Simulation summary

BiMnO3 [C2/c]
functional: r2SCAN+U
E(lowest collinear) − E(spin spiral): 0.0 meV per magnetic atom
twist rate of the spin spiral: 0 ° per nm
spin-spiral turn angle between the closest neighbors that turn, measured from collinear alignment: 0.00 degrees
fraction of the spin-twist energy cost canceled by competing exchange interactions: 20 %

Zn$_3$MnO$_4$ [P3m1, No. 156]
functional: r2SCAN+U+rVV10
E(lowest collinear) − E(spin spiral): 12.4 meV per magnetic atom
twist rate of the spin spiral: 759 ° per nm
spin-spiral wavelength λ: 5 Å
spin-spiral turn angle between the closest neighbors that turn, measured from collinear alignment: 60 degrees